DFT results

monolayer MoSSe (Se side down) on Zr(0001) / r²SCAN+rVV10 / energy per unit area to separate the interface into unrelaxed slabs 2.265 J/m2 / monolayer–substrate separation 2.044 Å / work function Φ of the contact 4.371 eV / shift of the vacuum level caused by the 2D overlayer 0.626 eV
ScFePt6 (space group P4/mmm) / r²SCAN with spin–orbit coupling / magneto-crystalline anisotropy energy density K_MCA -2.16 MJ/m³ / E_MAE -1.6 meV per magnetic atom / spin magnetisation 0.48 T
LiMgAlTeO6 (space group R3) / DFT (r2SCAN) / ΔHf -2.24 eV atom⁻¹
NdBi2O4Cl (space group P4/mmm) / DFT (r2SCAN) / electron density-of-states effective mass 0.32 m0 / conduction-band effective DOS at room temperature 4.4e+18 cm⁻³ / spacing of the two lowest CBs 2.25 eV / hole mass 1.2 m0 / valence band DOS mass 2.3 m0 / effective density of states for holes at room temperature 8.9e+19 cm⁻³
Ba4YCo3O12 (space group Cm) / r²SCAN+U / magnetic moment 0.20 μB/atom
Pb3CdS2Se2 (space group R3m), -1.5% strain applied along the [11-20] axis / PET-OMAD-S (machine-learned potential) / volume 25.3 Å³/atom
La3Si2C2(100) surface (space group I4/mmm), t_film = 5.7 Å / r²SCAN+SOC (remark: doubtful: it includes the strain energy of another functional's geometry) / surface formation energy 1.34 J/m2
Tl3AlCr2Se6 (space group C2/m) / DFT (r2SCAN) / 6s-projected local density of states at the Fermi level per eV per thallium atom 0.008 / 6p-projected local density of states at the Fermi level per eV per thallium atom 0.046 / 3p-projected local density of states at the Fermi level per eV per aluminum atom 0.002 / 3d-projected local density of states at the Fermi level per eV per chromium atom 0.075 / 4p-projected local density of states at the Fermi level per eV per selenium atom 0.029